| Formula | Symmetry | Functional | Result |
|---|---|---|---|
| TaCoPtAl | Pmma | DFT-PBEsol | unit cell volume 113.0 Å³; number of formula units Z 2 |
| nickel trifluoride | R-3 | DFT-HSE06 | volume of the conventional unit cell (hexagonal axes) 268.6 Å³; number of formula units Z 6; volume per atom 11.19 Å³ |
| AlB2-type BaGa2 | - | DFT-r2SCAN | unit cell volume 86.60 Å³; number of atoms in the cell 3 |
| sodium lanthanum oxide | R-3m | DFT-r2SCAN | volume of the unit cell (hexagonal axes, Z = 3) 192.4 Å³; volume per atom 16.03 Å³ |
| Cs3KI4 | Cmmm | r2SCAN+D4 | unit cell volume 873.1 Å³; number of formula units Z 2 |
| Zr2PdSb3 | P-4m2 | OFR2 | volume of the conventional unit cell 132.3 Å³; number of atoms in the cell 6 |
| platinum | Fm-3m | WC | volume of the conventional unit cell (4 atoms) 60.72 Å³; volume per atom 15.18 Å³ |
| NiAgAl6 | P-6m2 | EAM (force field) | unit-cell volume 142.8 Å³; number of atoms in the cell 8 |
| Rh4Si3P | R3 | DFT-r2SCAN | unit cell volume (hexagonal axes) 310.3 Å³; number of formula units Z 3 |
| Zr3S3SeTe2 | P31m | rVV10 | cell volume 239.3 Å³; number of formula units Z 1 |
| ZrSn2S5Se | Cm | rVV10 | conventional cell volume (18 atoms) 437.5 Å³ |
| Tl4Nb2S11 | P-1 | revTPSS | volume of the unit cell 895.6 Å³; number of atoms in the cell 34; volume per atom 26.34 Å³ |